aluminum thiophosphate (AlPS4) (I-4); DFT (r2SCAN) (remark: signs depend on the cell's orientation); d14 coefficient for second-harmonic generation -13.0 pm/V; d31 coefficient for second-harmonic generation -2.55 pm/V
F-terminated diamond(111) contacted by ZrNi3; DFT (r2SCAN); energy per unit interface area -3.41 J m⁻²
Ca2GeO4(100) (Pnma) with a CdO(100) (Fm-3m) overlayer; r²SCAN+rVV10; work of separation 1.07 J m⁻²; smallest cross-interface atomic separation 2.16 angstrom; interface dipole potential 1.47 eV
Y3Si5 on Si(110), with segregated Mg; DFT (r2SCAN); energy per unit interface area 0.89 J m⁻²
Zn(IO3)2·2H2O (P-1); r²SCAN+rVV10; n-type DOS effective mass 1.1 mₑ; effective DOS Nc (T = 300 K) 2.8e+19 cm^-3; E_CB2 − E_CB1 0.23 eV; hole effective mass mp* 3.4 mₑ; hole density-of-states effective mass 5.7 mₑ; valence band effective density of states Nv at room temperature 3.4e+20 cm^-3
Ba2ScUS6 (P21/c); r²SCAN+rVV10; hull distance 0.0 meV per atom; cohesive energy Ec 5.50 eV/atom; mass density 4.84 g/cc; ΔEf with SOC -2.200 eV/atom
Ag(111) in contact with bixbyite-type Sc2O3(110); r²SCAN+rVV10 (remark: this method failed a lab check: a work of adhesion's change between two substrates); work of separation 0.830 J m⁻²; work of adhesion (lesser of the work of separation and twice the metal surface energy) 0.830 J m⁻²; wetting angle θ 109 °
Mg5RhIn2 (I4/mmm); DFT (r2SCAN); Rh 4d orbital occupancy per atom 9.0; occupied Rh 4d band centre relative to EF -2.03 eV; In 5s orbital occupancy per atom 1.4; occupied In 5s band centre relative to EF -5.57 eV; In 5p orbital occupancy per atom 2.8; occupied In 5p band centre relative to EF -3.11 eV
SrPbCl6 (R-3); hybrid DFT (HSE06); calculated min. direct gap 2.815 eV
TaVCr (Imma); DFT (r2SCAN); bare plasma frequency ωpl 4.13 eV; root mean square (RMS) electron velocity on the Fermi surface 4.60 ×10⁵ m/s; product of electrical resistivity ρ and carrier mean free path λ 14.1 ×10⁻¹⁶ Ω m²; min. plasma freq. 3.88 eV; maximum plasma frequency 4.43 eV; resistivity scaling figure of merit ρλ for the best axis 12.2 ×10⁻¹⁶ Ω m²
La7Ni5In6Ge3 (P-6); DFT (r2SCAN); elastic constant C11 113 GPa; elastic constant C12 47.9 GPa; elastic constant C13 58.9 GPa; elastic constant C33 109 GPa; elastic constant C44 42.6 GPa
crystalline NbAlN2 deposited on a-HfO2, with 7 O/nm² at the interface; r²SCAN with HSE06 band edges (remark: a learned potential made the glass; doubtful); φBp 3.411 eV
Sc3GaO6 (R-3), antisite Ga on the Sc sublattice (Ga_Sc); DD-RSH-CAM; transition level ε(+2/0) measured from the VBM 1.81 eV; transition level ε(+2/0) measured down from the CBM 6.01 eV
NaSr3BiO6 (R-3c), p-type conduction; r²SCAN + spin-orbit coupling; thermopower S with 1e+18 carriers/cm³ at 900 K 846 μV K⁻¹; thermopower S with 1e+19 carriers/cm³ at 900 K 647 μV K⁻¹; thermopower S with 1e+20 carriers/cm³ at 900 K 449 μV K⁻¹; thermopower S with 1e+21 carriers/cm³ at 900 K 252 μV K⁻¹
ScHf2Pd2 (P4/mbm); DFT (r2SCAN); Hf NQCC (absolute value) 867 MHz; highest pure quadrupole resonance frequency of hafnium 185 MHz; electric field gradient (EFG) Vzz at palladium nuclei 13.0 ×10²¹ V/m²; quadrupole asymmetry parameter for palladium 0.04; Pd NQCC (absolute value) 207 MHz; highest pure quadrupole resonance frequency of palladium 62.1 MHz
BaAu4Ge3 (P4/mmm); DFT (r2SCAN); resistivity × MFP, worst axis 22.2 ×10⁻¹⁶ Ω m²
KCuScF6 (C2); r²SCAN+U; hull distance 48 meV per atom; mass density 3.02 g/cc
Pb4Sn3S5Se2 (Cm), neutral antisite Pb on the Sn sublattice (Pb_Sn) (site 1 of 3), 42-atom cell, from the pure elements; DFT (r2SCAN); E_form -0.55 eV
amorphous Si0.77Y0.23OxNy (N/(N+O) = 0.47); r²SCAN+rVV10 (remark: a learned potential made the glass; this method failed its lab check; its conductivities tend to be low); AF thermal conductivity at room temperature 0.901 W/mK; thermal diffusivity a (T = 300 K) 0.443 mm²/s
Mg2Zr2Ga (I4/mmm); DFT (r2SCAN); minimum optical phonon frequency ω_min at the Γ point (imaginary modes negative) 101.7 cm⁻¹
GaGe8As (R3m); hybrid DFT (HSE06); calculated smallest direct gap 0.74 eV
Sc3RhPtGa3Ge (P-6); DFT (r2SCAN); bulk elastic modulus 122 GPa
ScSe2Br2 (P-1); r²SCAN+rVV10 shifted to the HSE06 gap; calculated excess of the optical onset over the energy gap 0.17 eV; threshold energy for direct absorption of 10 per micrometer 2.10 eV; absorption coefficient at 589 nm from direct transitions 11 per μm; ideal PCE at 0.5 μm absorber thickness (direct transitions only) 16.0 %
half-Heusler MgCuSn; DFT (r2SCAN); unscreened intraband plasma energy 7.10 eV; energy of the lowest-lying plasmon 2.03 eV; optical transparency window width ΔE above the plasmon 0.02 eV; −Re(ε)/Im(ε) at a wavelength of 633 nm 1.1; solar-weighted absorptance of an optically thick sample 32 %; daylight transmittance of a 10 nm film 69 %
GdFe(CN)6·4H2O (Cmcm); r²SCAN+rVV10; H 1s orbital occupancy per atom 0.4; H 1s-band center vs. VBM (occupied states) -7.47 eV
YbTcIrSi2 (I-4m2); DFT (r2SCAN); volume 16.8 A^3/atom
Ni14GeSi (P4/mmm); DFT (r2SCAN); enthalpy of formation -0.13 eV/atom
Ta2Rh2InSb (I-42d); r²SCAN + spin-orbit coupling (remark: The undoped crystal's own electrons and holes change the coefficient by 10 μV/K or more up to 10¹⁹ per cm³ at 900 K, and the second set's often at heavier doping and lower temperature too. Those values hang on the gap, and on giving electrons and holes the same relaxation time. HSE06 gives these bands a gap of 1.21 eV); Seebeck coefficient along a at zero doping and T = 600 K -64 μV K⁻¹; Seebeck coefficient along a at zero doping and T = 900 K -119 μV K⁻¹; undoped thermopower at 600 K with ∇T along c -597 μV K⁻¹; undoped thermopower at 900 K with ∇T along c -420 μV K⁻¹
C10H17Cl4N3V (P-1); r²SCAN+rVV10; N 2p orbital occupancy per atom 3.6; N 2p-band center vs. VBM (occupied states) -5.18 eV; H 1s orbital occupancy per atom 0.6; H 1s-band center vs. VBM (occupied states) -5.98 eV; V 3d orbital occupancy per atom 3.4; V 3d-band center vs. VBM (occupied states) -2.46 eV
MgNi5Sb (P4/mmm); DFT (r2SCAN); avg. Bader charge (Mg) 1.59 e; avg. Bader charge (Ni) -0.36 e; avg. Bader charge (Sb) 0.21 e
La3IrPt2Zn3 (P-62m); DFT (r2SCAN); volume 21.6 A^3/atom
Er5As4Se(010) surface (Immm); r²SCAN+rVV10; surface energy per unit area 0.92 J m⁻²